DFT results

- Y4BSeS2 (I-4m2): r²SCAN C11 222 GPa, C12 27.4 GPa, C13 27.7 GPa, C33 181 GPa, C44 46.6 GPa, C66 49.9 GPa